DFT results

Q: What does rev-vdW-DF2 give for AgC4N3 (silver tricyanomethanide) in Ima2 (at 2 GPa)?
A: The first-shell N bond distance (max.) is 1.171 angstrom and the volume strain ε_V is -8.236 %.

Task: estimate the r2SCAN+D3(BJ) result for C2H8ClN5O in P-1 (-1.5% uniaxial strain along [001]).
Answer: first-shell N bond distance (max.) 1.390 angstrom and average transverse strain 0.574 %

Q: What does HSE06+D3 give for C2N2 in Pbca (+1% biaxial strain in the (001) plane)?
A: The first-shell N bond distance (max.) is 1.153 angstrom.